According to r2SCAN+rVV10, CaMg2Cl6·12H2O [R-3] has a ΔHf of -1.38 eV atom⁻¹.

At the r2SCAN level, Ca3Hf2NbN6 [#12] shows a 400–700 nm absorption cross section per volume of a sphere in water in the small-particle limit of 5.2 μm²/μm³ and a 700–1350 nm absorption cross section per volume of a sphere in water in the small-particle limit of 18 μm²/μm³.

At the r2SCAN level, CsZnF3 [#194] shows a mean Bader atomic volume of cesium of 34.9 Å3, a mean Bader atomic volume of zinc of 8.5 Å3 and a mean Bader atomic volume of fluorine of 15.4 Å3.

According to HSE06 + spin-orbit coupling, hole-type charge carriers in epsilon-Bi2O3 has a peak τ-scaled power factor σS²/τ at 300 K under the constraint abs(S) ≥ 100 μV K⁻¹ of 4.6 ×10¹⁰ W/(m K² s).

According to r2SCAN with HSE06 band edges, NbNi3 on top of In2AsP(110) (remark: this method failed its lab check) has an n-type Schottky barrier height of -0.11 eV and a p-type Schottky barrier height of 0.86 eV.

According to r2SCAN with HSE06 band edges, Ti on Hf's site in CaHfTi2O7 [P-1] (site 2i at 0.5 0.76 0.97) (remark: further charges may be stable) has a ZPL (e⁻ capture at q = +4) of 3.47 eV and a classical barrier height Eb for radiationless electron capture at defect charge +4 of 0.03 eV.

At the r2SCAN+rVV10 shifted to the HSE06 gap level, Sr5N2Se2 [C2/m] shows a theoretical onset energy in excess of the band gap Eg of 0.42 eV, a direct optical absorption onset E_onset at 10 μm⁻¹ of 2.80 eV, an α_dir(589 nm) of 2.3 per μm and a theoretical maximum power conversion efficiency of a 0.5 μm thick solar cell from direct absorption of 18.1 %.

According to r2SCAN+U+rVV10, RbFe2SnBr8 [P1] has an in-plane electron mass of 15 m_e, a density-of-states mass of conduction electrons of 13 m_e, an effective conduction band density of states (300 K) of 1.1e+21 cm⁻³, an energy difference from the first conduction band to the next with the same spin of 0.01 eV, a hole effective mass of 6.4 m_e and a mh* (∥ layers) of 4.4 m_e.

At the r2SCAN level, V12Zn3Si [#47] shows a density of states at the Fermi level of 1.08 per eV per atom.

According to r2SCAN+rVV10, BaSrVS4 [#11] has an elastic stiffness C11 of 60.5 GPa, an elastic stiffness C12 of 21.4 GPa, an elastic stiffness C13 of 33.3 GPa, an elastic stiffness C22 of 51.4 GPa, an elastic stiffness C23 of 26.5 GPa and an elastic stiffness C33 of 82.1 GPa.

At the PBEsol+DMFT at 600 K with a fixed double counting level, Hf2Zr2Mo3Mn5 [#187] shows a DMFT magnetic-ion character of the band-edge states (lesser of the two edge values, 0 if there is no gap or a broad band defines it) of 0.00 %.

At the r2SCAN level, tin-119 Mössbauer spectra of Ni9Sn2S2 [#119] shows a Sn IS vs. CaSnO3 or SnO2 of 1.35 mm/s, a Sn quadrupole splitting of 0.10 mm/s, a Vzz at the Sn nucleus of -1.10 ×10²¹ V/m² and a Sn quadrupolar asymmetry parameter ηQ of 0.86.